Calculated properties

Task: estimate the DFT-PBEsol result for Ca3 O12 Sr1 Zr4 (P42mc).
Answer: magnetization M 0.00 μ_B/atom

Q: What does DFT (r2SCAN) give for Ba4 Ga5 Zn3 (P-6m2)?
A: The magnetization M is 0.04 μ_B/atom.

Task: estimate the DFT (r2SCAN) result for B6 Cr1 Mo1 Re1 (P3m1).
Answer: magnetization M 0.00 μ_B/atom

Task: estimate the DFT-PBEsol result for Ti2SiC MAX phase.
Answer: magnetization M 0.00 μ_B/atom